Calculated properties

GGA-PBEsol predicts that BaPtZnAl2 (I4mm) has a ρ(300 K) of 36 μΩ cm.
r²SCAN with HSE06 band edges gives silicon incorporated on the boron sublattice (Si_{B}) in trigonal Pb2(BO3)Br (P321, No. 150) (at the allowed chemical potentials that minimize its formation energy) a defect formation energy with E_F halfway between the VBM and CBM of 1.42 eV.
r²SCAN gives V6MnNi (P4/mmm) a net magnetization of 0.070 T and an electron spin polarisation at ε_F of -67 %.
r²SCAN+rVV10 predicts that PtV2Se6 (C2/m) has an energy cost of exfoliation per unit area (ΔE_exf) of 23.3 meV/Å², an exfoliation energy of 84 meV/atom, a single-layer work function Φ of 5.58 eV, a layer thickness between outermost atomic planes of 3.29 angstrom and a layer-to-layer distance in the crystal of 5.73 angstrom.
r²SCAN predicts that a self-trapped electron in Hf3GeO8 (I-42m) has a trapping energy of 0.90 eV, an E_c − E_t of 2.57 eV, a strain energy of the distorted lattice of 1.67 eV and a hopping activation energy E_a of 0.70 eV.
r²SCAN gives tetragonal LuSbO4 (I41/amd, No. 141) an average electron effective mass of 0.37 m0.
r²SCAN gives monoclinic Ca3Y2UN6 (C2/m, No. 12) a DOS effective mass m_d* of the conduction band of 6.4 m0, a conduction band effective density of states N_c at 300 K of 4e+20 per cm³, a CB1–CB2 separation of 0.33 eV, a hole mass of 4.6 m0, a hole DOS effective mass of 8.1 m0 and a N_v at 300 K of 5.8e+20 per cm³.
r²SCAN with HSE06 band edges gives aluminum incorporated on the tin sublattice (Al_{Sn}) in orthorhombic SnGeO4 (Cmmm, No. 65) (remark: further charges may be stable) a 0–0 transition energy for electron capture starting from charge state 0 of 1.91 eV, a d_FC (electron capture, initial charge state 0) of 1.17 eV, an average phonon energy for electron capture in charge state 0 of 60 meV, a lower-bound Huang-Rhys factor for capture of an electron by the defect with charge 0 of 19.6, a classical electron capture barrier for charge state 0 of 0.12 eV and a luminescence peak if a centre of charge 0 captures an electron radiatively of 0.74 eV.
r²SCAN+rVV10 predicts that Y5IrTe4 (I4/mmm) has a 450 nm reflectance of 33 %, a 550 nm reflectance of 29 %, a 633 nm reflectance of 22 % and a 650 nm reflectance of 21 %.
GGA-PBEsol gives a neutral Nb vacancy in HfNbAu (P4/nmm) (24-atom cell, from the pure elements) a formation energy E_f of 2.8 eV.
MACE-MPA-0 (machine-learned potential) gives trigonal Ca3HfTiMnO9 (P3m1, No. 156) a wavenumber of the lowest-lying optical phonon at the Brillouin zone centre (negative if imaginary) of -176.8 cm^-1.
HSE06 gives the (10-10) surface of NiSnTeO6 (P-31c) (ending in NiO2 (out of NiTeO4) over TeO2 (out of NiTeO4) and Sn2O4, from the bulk band edges) a surface IP of 8.3 eV.
r²SCAN with HSE06 band edges predicts that interstitial O in MgHf2O5 (Cmcm) has a (2+/+) charge transition level above the VBM of 0.50 eV, a (2+/+) charge transition level below the CBM of 5.95 eV, a (+/0) charge transition level above the VBM of 0.77 eV, a donor ionization energy (+/0) of 5.69 eV, an acceptor ionization energy (0/-) of 3.09 eV and a (0/-) charge transition level below the CBM of 3.36 eV.
r²SCAN gives monoclinic LaEuGe2O7 (C2, No. 5) an E_hull of 33 meV/atom, an atomization energy per atom of 5.70 eV atom⁻¹ and a crystal density of 5.46 g cm⁻³.
HSE06 predicts that BaWO2F4 (P2/c) has a theoretical band gap of 5.9 eV.
HSE06 predicts that cubic K2CaPbI6 (Fm-3m, No. 225) has an enthalpy of formation of -1.4 eV atom⁻¹.
HSE06 predicts that orthorhombic Rb2Pu2Br7 (Cmmm, No. 65) has a theoretical spin-resolved band gap (one channel) of 4.96 eV.
r²SCAN gives tetragonal LaSc2ZrO (P4/mmm, No. 123) a modulus of the scandium nuclear quadrupole coupling e²Qq/h of 11.5 MHz, a highest NQR transition frequency for Sc of 2.34 MHz, a zz component of the Zr electric-field-gradient tensor in its principal axis system of -16.5 ×10²¹ V/m², an electric field gradient asymmetry η at the zirconium nucleus of 0.00, a modulus of the zirconium nuclear quadrupole coupling e²Qq/h of 70.2 MHz and a highest NQR transition frequency for Zr of 21.1 MHz.
HSE06 predicts that monoclinic NaFeN (P21/c, No. 14) has a theoretical band gap of 2.3 eV.
r²SCAN+rVV10 with HSE06 band edges gives I4/mmm Ca4As2O(001) on Pnna GeAsSe(001) a VBM of Ca4As2O relative to GeAsSe of 1.28 eV and a CBM of Ca4As2O relative to GeAsSe of 0.86 eV.
HSE06 predicts that Rb2PtI4Cl2 (C2/m) has a theoretical band gap of 1.3 eV.
r²SCAN gives hexagonal Mg5Au3Sn (P63/mcm, No. 193) a Mg–Au nearest-neighbor distance of 2.63 angstrom, a nearest-neighbour spacing d(Mg–Mg) of 3.00 angstrom and a nearest-neighbour spacing d(Sn–Sn) of 3.00 angstrom.
r²SCAN gives tetragonal Sc2Rh5ZnB2 (P4/mbm, No. 127) an average volume per atom of 13 Å^3/atom.
r²SCAN predicts that orthorhombic Lu2Mo3Si4 (Pnma, No. 62) has a mean Bader charge on lutetium atoms of 1.53 e, a mean Bader charge on molybdenum atoms of 0.16 e and a mean Bader charge on silicon atoms of -0.89 e.